Simulation summary

## In₆HgTe₄ in P1̄
r2SCAN+rVV10 results
volume: 30.4 Å³ per atom